Computed values

DFT (r2SCAN) gives Fe₈Sn in #139 (remark: doubtful: it relaxed to a cell whose proportions differ from the given one's by over 8%) a total spin moment per formula unit of 21.69 μB.
r²SCAN+rVV10 predicts that Rb2SrUS4 in P2/m has a total spin moment per formula unit of 2.0 μB.
DFT (r2SCAN) gives NiPd₄Pt in #10 a total spin moment per formula unit of 2.74 μB.
r²SCAN+rVV10 predicts that K4Y3USe8 in R-3m has a total spin moment per formula unit of 3.00 μB.
DFT (r2SCAN) predicts that cobalt arsenide sulfide (CoAsS) in #31 has a total spin moment per formula unit of 0.00 μB.
DFT (r2SCAN) predicts that barium aluminum borate difluoride (BaAl(BO₃)F₂) in #190 has a total spin moment per formula unit of 0.00 μB.
r²SCANh gives Cl₇Mn₂Na₂ in #12 a total spin moment per formula unit of 9.00 μB.
DFT (r2SCAN) gives As₂CaP in #12 a total spin moment per formula unit of 0.00 μB.
DFT (r2SCAN) gives BrCl₅Cu₄ in #59 a total spin moment per formula unit of 2.0 μB.
r²SCAN+D4 predicts that BiSe₄Ta₂ in #166 has a total spin moment per formula unit of 0.00 μB.
r²SCANh predicts that F₁₆K₇NaNb₈O₁₆ in #6 has a total spin moment per formula unit of 0.00 μB.
DFT (r2SCAN) predicts that PbSnTe₂ in #160 has a total spin moment per formula unit of 0.00 μB.
DFT (r2SCAN) gives INZn₂ in #122 a total spin moment per formula unit of 0.00 μB.
DFT (r2SCAN) gives Al₄As₄CdS in #82 a total spin moment per formula unit of 0.00 μB.
DFT (r2SCAN) predicts that scheelite-type zirconium(IV) silicate has a total spin moment per formula unit of 0.00 μB.
r²SCAN+rVV10 gives As₃₂Cd₇Ge₈In₁₆Ir in #42 a total spin moment per formula unit of 0.00 μB.
PBE+U predicts that KV3F10 in P63mc (remark: another spin order may be lower) has a total spin moment per formula unit of 6.01 μB.
r²SCANh predicts that Be₁₅Ge₁₅N₃₂Sc₂ in #1 has a total spin moment per formula unit of 0.00 μB.
DFT (r2SCAN) gives K2C2O5 in P1 a total spin moment per formula unit of 0.00 μB.
DFT (r2SCAN) predicts that KI3 in Amm2 has a total spin moment per formula unit of 0.00 μB.
rev-vdW-DF2 gives CrMnP₂S₆ in #5 (remark: another spin order may be lower) a total spin moment per formula unit of 7.0 μB.
DFT (LDA) predicts that Ni3Sn-type Pt₃U has a total spin moment per formula unit of 1.10 μB.
DFT (r2SCAN) predicts that defect chalcopyrite zinc selenogallate in #82 has a total spin moment per formula unit of 0.00 μB.
r²SCAN+rVV10 predicts that F₃HNa₃Rb in #221 has a total spin moment per formula unit of 0.00 μB.
hybrid DFT (HSE06) predicts that Cd₃Fe₄Ga₄MnS₁₆ in #111 (remark: the magnetic order is undecided) has a total spin moment per formula unit of 5.00 μB.
DFT (r2SCAN) predicts that K2Na3V5O10 in R-3m has a total spin moment per formula unit of 0.00 μB.
DFT (r2SCAN) gives CaGa₈Sr₂ in #71 a total spin moment per formula unit of 0.00 μB.
r²SCAN+U gives Co₃I₈Sr in #164 a total spin moment per formula unit of 0.00 μB.
r²SCAN+rVV10 gives NbSbS2 in P-6m2 a total spin moment per formula unit of 0.00 μB.
DFT (r2SCAN) gives FeInO₃ in #160 a total spin moment per formula unit of 0.00 μB.
r²SCAN+rVV10 gives CaCdMnP₂ in #11 a total spin moment per formula unit of 0.00 μB.
DFT (r2SCAN) predicts that Ga₁₁Hf₄Zn in #99 has a total spin moment per formula unit of 0.00 μB.